* α-Na₂MoO₄: DFT-HSE06 computed band gap E_g 6.14 eV [experiment: optical gap = 4.57 eV (absorption edge from [F(R)hv]^2 plot, UV-Vis diffuse reflectance)]
* Ni(C₂H₈N₂)(C₂O₄) (C2/m): r2SCAN+rVV10 total magnetic moment per atom 0.00 Bohr magnetons per atom
* K2Cd(N3)4 (C2/m), holes: HSE06 + SOC maximum power factor per unit relaxation time (PF/τ) at 300 K 15 ×10¹⁰ W/(m K² s), maximum power factor per unit relaxation time (PF/τ) at 600 K 23 ×10¹⁰ W/(m K² s), maximum power factor per unit relaxation time (PF/τ) at 900 K 26 ×10¹⁰ W/(m K² s)
* Mg₂Al₂Te₂S₃ (P3̄m1), n-type conduction: r2SCAN + SOC thermopower S with 1e+18 carriers/cm³ at 300 K -501 uV/K, thermopower S with 1e+19 carriers/cm³ at 300 K -307 uV/K, thermopower S with 1e+20 carriers/cm³ at 300 K -139 uV/K, thermopower S with 1e+21 carriers/cm³ at 300 K -37 uV/K
* La₃ScSb₂ (Immm): r2SCAN+rVV10 unscreened Drude plasma frequency ħω_p 2.48 eV, lowest unscreened intraband plasma energy over electric-field directions 1.83 eV, position of the lowest plasmon resonance 13.27 eV, solar absorptivity of the opaque material 54 %, VLT (10 nm film) 40 %, hyperbolic window width 0.00 eV
* Pa(HPO3)2 (P-3m1): r2SCAN+rVV10 magnetic moment on the protactinium atom 0.80 μ_B
* HfAl (Pnma): DFT-r2SCAN G 58 GPa, Young's modulus 149 GPa
* Y₃MoO₆ (R3̄): r2SCAN+U and HSE06 high-frequency dielectric constant 3.91, ionic contribution to the dielectric constant 7.26, index of refraction 1.98, refractive index anisotropy (Δn) 0.019, normal-incidence reflectivity from ε_∞ 0.108, electronic part of the polarisability (α_el) 16.7 Å³ per formula unit
* Ag₂AuZn₈ (C2/m): DFT-r2SCAN 4d orbital population per Ag atom (occupied states) 9.9, silver 4d band centre (filled states only, Fermi level at zero) -5.30 eV, 5d orbital population per Au atom (occupied states) 9.8, gold 5d band centre (filled states only, Fermi level at zero) -5.07 eV, 3d orbital population per Zn atom (occupied states) 10, zinc 3d band centre (filled states only, Fermi level at zero) -7.72 eV
* Li₃Al(BO₃)₂ (P1̄), calculated at 600 K: DFT-r2SCAN phononic part of the thermal conductivity for heat flow along the crystallographic a axis 3.8 W/m·K, b-axis lattice thermal conductivity 2.1 W/m·K, c-axis lattice thermal conductivity 2.5 W/m·K
* C13H11N3O2 (P-1): DFT-HSE06 computed minimum direct band gap 2.97 eV, computed band gap including spin-orbit coupling 2.81 eV
* La6Ir2AuTe3 (C2/m): r2SCAN+rVV10 density of states at the Fermi level with spin-orbit coupling 0.72 per eV per atom
* Sc₁₀Ge₆C (P3̄1m), (0001) surface, 3 Ge termination above 3 Sc and, on the other side, 2 Sc termination above 3 Ge: DFT-r2SCAN mean surface excess energy per unit area 1.33 J m-2, mean tensile surface stress averaged over in-plane directions 0.0 N/m
* Mg₂CdSe₃ (Cc), Co at the Mg position, crystallographic site 4a located at 0, 0.08, 0: r2SCAN+rVV10 with HSE06 band edges unpaired-spin count for q = +1 4, unpaired-spin count for q = 0 3, unpaired-spin count for q = -1 2
* NbW₂ (Fd3̄m), Na at the Nb position, 1 of 8 replaced: DFT-r2SCAN lattice constant a 7.494 Å, mean dopant-site bond length (CN = 16) 3.134 Å, change in average atomic volume 0.356 %
* ordered HfTa₀.₅Nb₀.₅Ge (Immm): HISS V/N 18.1 Å³/atom